First-principles data

[DFT (PBE)] PtZnAl3 (P3m1): conventional cell volume = 83.05 Å³, number of atoms in the cell = 5
[r2SCAN meta-GGA] Rb2Zn2ThSeS4 (C2/c): conventional cell volume (40 atoms) = 1122 Å³
[r2SCAN meta-GGA] PtAu2InBi (P3m1): conventional cell volume = 246.2 Å³, number of atoms in the cell = 10
[DFT (PBEsol)] TiZr3Co4 (Pmmm): conventional cell volume (8 atoms) = 117.7 Å³, volume per atom = 14.72 Å³
[PET-MAD-S 1.6+D3(BJ) (machine-learned potential)] CdHgSe2 (Cm): conventional cell volume = 461.0 Å³, number of formula units Z = 4, volume per atom = 28.81 Å³
[DFT (PBE)] rhombohedral Ba2BiTaO6: conventional cell volume (hexagonal axes) = 486.0 Å³, number of formula units Z = 3
[GFN1-xTB (tight binding)] In6P4AsSb (Cm): conventional cell volume = 669.0 Å³, number of formula units Z = 2, volume per atom = 27.87 Å³
[r2SCAN+rVV10] WMo3O8 (Pmm2): conventional cell volume = 135.4 Å³, number of formula units Z = 1
[r2SCAN meta-GGA] CaTiGeO5 (C2/c): conventional cell volume (Z = 4) = 386.9 Å³
[r2SCAN meta-GGA] ordered ZnS0.25Se0.75 (Pmn21): conventional cell volume (16 atoms) = 350.5 Å³
[PET-OMat-S (machine-learned potential)] ordered Sn0.25Ge0.625Si0.125 (P3m1): conventional cell volume = 212.3 Å³, number of atoms in the cell = 8
[r2SCAN meta-GGA] Ba2Te2Se3S (Fmm2): conventional cell volume = 994.3 Å³, number of formula units Z = 4
[r2SCAN meta-GGA] MgRh2Si2 (I4/mmm): conventional cell volume (10 atoms) = 155.4 Å³, volume per atom = 15.54 Å³
[rev-vdW-DF2] Au2In (I4/mmm): conventional cell volume = 116.9 Å³, number of atoms in the cell = 6
[r2SCAN meta-GGA] Ca2Ni (Cmcm): conventional cell volume (12 atoms) = 340.0 Å³
[r2SCAN meta-GGA] LiRhGe (P4/nmm): conventional cell volume = 100.4 Å³, number of formula units Z = 2, volume per atom = 16.74 Å³
[r2SCAN meta-GGA] KBa3CuTe4 (R3m): conventional cell volume (hexagonal axes) = 1065 Å³, number of formula units Z = 3, volume per atom = 39.43 Å³
[PET-OMat-S (machine-learned potential)] CsPbSb (R3m): conventional cell volume (hexagonal axes) = 406.9 Å³, number of formula units Z = 3
[OFR2] CoV (Pm-3m): conventional cell volume = 23.59 Å³, number of formula units Z = 1
[DFT (PBEsol)] L21 TaCo2Ga: conventional cell volume = 202.9 Å³, number of formula units Z = 4, volume per atom = 12.68 Å³
[r2SCAN meta-GGA] Cd4ZnSeTe4 (R3m): conventional cell volume (hexagonal axes) = 976.9 Å³, number of formula units Z = 3
[HSE06 hybrid DFT] CuNiO2 (I4122): conventional cell volume = 164.0 Å³, number of atoms in the cell = 16, volume per atom = 10.25 Å³
[PET-MAD-S 1.6 (machine-learned potential)] BaTiF6 (Fm-3m): conventional cell volume = 721.2 Å³, number of formula units Z = 4
[r2SCAN meta-GGA] MgHF (Ima2): conventional cell volume (24 atoms) = 250.5 Å³, volume per atom = 10.44 Å³
[SevenNet-0 (machine-learned potential)] Zr3NbC4 (R-3m): conventional cell volume (hexagonal axes) = 304.8 Å³, number of formula units Z = 3
[r2SCAN meta-GGA] AcN2 (C2/c): conventional cell volume = 193.3 Å³, number of atoms in the cell = 12
[r2SCAN meta-GGA] La2Ni3 (Cmce): conventional cell volume (Z = 4) = 378.4 Å³
[r2SCAN+rVV10] Mg2Ga2Se5 (P-3m1): conventional cell volume (Z = 1) = 208.7 Å³, volume per atom = 23.19 Å³
[DFT-LDA] Pb2ZnO2I2 (C2/m): conventional cell volume = 315.9 Å³, number of atoms in the cell = 14
[r2SCAN meta-GGA] CdCuO2 (I-42d): conventional cell volume (Z = 4) = 219.3 Å³, volume per atom = 13.71 Å³
[DFT (PBEsol)] Sn4SiGe3 (P3m1): conventional cell volume = 224.6 Å³, number of formula units Z = 1
[DFT (PBEsol)] L12 Fe3Ni (Pm-3m): conventional cell volume = 42.18 Å³, number of formula units Z = 1